With r2SCAN meta-GGA, we obtain for Sr₂Au₇Zn (P4̄m2) an energy above hull of 77 meV/atom, a cohesive energy of 3.40 eV/atom, a states at Fermi level of 0.48 per eV per atom, an unenhanced Sommerfeld coefficient of 11.3 mJ/(mol K²), a density of 12.09 g/cm³ and a formation energy with spin-orbit coupling of -0.499 eV/atom.
Calculations on ordered Mg₀.₂₅Zn₀.₇₅Rh (R3̄m) with r2SCAN meta-GGA yield an energy above hull of 1 meV/atom, a cohesive energy of 3.93 eV/atom, a states at Fermi level of 0.50 per eV per atom, an unenhanced Sommerfeld coefficient of 2.36 mJ/(mol K²) and a density of 9.64 g/cm³.
With r2SCAN meta-GGA, we obtain for ZrFeP (P6̄2m) an energy above hull of 22 meV/atom, a cohesive energy of 5.60 eV/atom, a states at Fermi level of 0.33 per eV per atom, an unenhanced Sommerfeld coefficient of 2.37 mJ/(mol K²) and a density of 6.80 g/cm³.
With r2SCAN meta-GGA, we obtain for LaAu₂Ge₂ (P4/nmm) an energy above hull of 0.0 meV/atom, a cohesive energy of 4.35 eV/atom, a states at Fermi level of 0.30 per eV per atom, an unenhanced Sommerfeld coefficient of 3.55 mJ/(mol K²), a density of 10.68 g/cm³ and a formation energy with spin-orbit coupling of -0.669 eV/atom.
With r2SCAN meta-GGA, we obtain for HfV₃In₂C₂ (P3m1) an energy above hull of 54 meV/atom, a cohesive energy of 5.54 eV/atom, a states at Fermi level of 0.53 per eV per atom, an unenhanced Sommerfeld coefficient of 10.00 mJ/(mol K²), a density of 8.42 g/cm³ and a formation energy with spin-orbit coupling of -0.489 eV/atom.
With r2SCAN meta-GGA, we obtain for Sc₆Ru₅Ag (Immm) an energy above hull of 0.0 meV/atom, a cohesive energy of 5.44 eV/atom, a states at Fermi level of 0.55 per eV per atom, an unenhanced Sommerfeld coefficient of 15.5 mJ/(mol K²) and a density of 7.30 g/cm³.
With r2SCAN meta-GGA, we obtain for CaAu₆Zn₃ (P1) an energy above hull of 77 meV/atom, a cohesive energy of 3.04 eV/atom, a states at Fermi level of 0.37 per eV per atom, an unenhanced Sommerfeld coefficient of 8.7 mJ/(mol K²), a density of 12.68 g/cm³ and a formation energy with spin-orbit coupling of -0.344 eV/atom.
With r2SCAN meta-GGA, we obtain for Ru₃Sn₂S₂ (R3̄m) an energy above hull of 78 meV/atom, a cohesive energy of 4.77 eV/atom, a states at Fermi level of 0.37 per eV per atom, an unenhanced Sommerfeld coefficient of 6.02 mJ/(mol K²), a density of 8.15 g/cm³ and a formation energy with spin-orbit coupling of -0.292 eV/atom.